Computed values

Calculations on Ni2Cu5 [C2/c] (on the lattice of Pd2Cu5) with PBEsol yield a density of states within about 0.4 eV of the Fermi level of 0.903 states/eV per atom. With r²SCAN+rVV10, we obtain for monoclinic Ru$_5$Rh$_2$Al$_7$ intermetallic [P2/m] a density of states within about 0.4 eV of the Fermi level of 0.561 states/eV per atom. Calculations on hexagonal TaMoSi (tantalum molybdenum silicide) [P-62m] with r2SCAN yield a density of states within about 0.4 eV of the Fermi level of 0.356 states/eV per atom. With PBEsol, we obtain for a neutral carbon vacancy (V$_\text{C}$) in tetragonal Hf$_2$Nb$_2$CN$_3$ [P4/mmm] (32-atom supercell) a density of states within about 0.4 eV of the Fermi level of 0.388 states/eV per atom. With PBEsol, we obtain for Sc4CoZnAlGa [R3m] (1 + 1 superlattice) a density of states within about 0.4 eV of the Fermi level of 0.585 states/eV per atom, a spin polarisation near the Fermi level of 6.13 % and a largest spin moment on one atom of 0.864 μB. With r²SCAN+rVV10, we obtain for Co8Ga7Ni [Fd-3m] (far pair) a density of states within about 0.4 eV of the Fermi level of 0.603 states/eV per atom, a spin polarisation near the Fermi level of -5.35 %, a net spin moment of the cell of 10.66 μB and a largest spin moment on one atom of 1.124 μB. Calculations on tetragonal Hf$_5$Al$_{11}$ intermetallic [P4mm] with vdW-DF3-opt1 yield a density of states within about 0.4 eV of the Fermi level of 0.382 states/eV per atom. Calculations on iron on the copper site (Fe$_\text{Cu}$) (next to 8 Al, 4 Cu and 2 Ni) in orthorhombic PtNi$_2$Cu$_3$Al$_6$ intermetallic [Fmm2] (site fraction 1/6) with HSE06 yield a density of states within about 0.4 eV of the Fermi level of 0.211 states/eV per atom, a spin polarisation near the Fermi level of -7.54 %, a net spin moment of the cell of 2.071 μB and a largest spin moment on one atom of 2.047 μB.